formula	symmetry	case	method	remark	E_surf [J m-2]
(100) TmPtAl surface	Pnma	outermost layer Tm, subsurface Al	r2SCAN meta-GGA	-	1.55
(100) AgCd2GaSe4 surface	I-42m	15.0 Å thick layer	HISS	doubtful: it includes the strain energy of another functional's geometry	0.57
(110) RaSrCdSb2 surface	Cmc2_1	9.4 Å thick layer	WC	doubtful: it includes the strain energy of another functional's geometry	0.68
(101) chalcopyrite ZnSiP2 surface	I-42d	-	r2SCAN+rVV10	-	1.21